## Co1 O2 Rb1 in I$\bar{4}$2d
r2SCAN+U shifted to the HSE06 gap results
direct absorption edge (α = 1 μm⁻¹): 2.81 eV
calculated E$_{onset}$ − E$_g$: 0.01 eV
direct absorption edge (α = 10 μm⁻¹): 3.08 eV
α$_{direct}$ at λ = 589 nm: 0.00 per μm
η$_{max}$ of an ideal 0.5 μm thick solar cell (direct transitions only): 6.0 %

## Ba2 Cu1 O6 Te1 in I4/mmm
r2SCAN shifted to the HSE06 gap results
direct absorption edge (α = 1 μm⁻¹): 3.14 eV
calculated E$_{onset}$ − E$_g$: 0.18 eV
direct absorption edge (α = 10 μm⁻¹): 3.23 eV
α$_{direct}$ at λ = 589 nm: 0.00 per μm
η$_{max}$ of an ideal 0.5 μm thick solar cell (direct transitions only): 3.0 %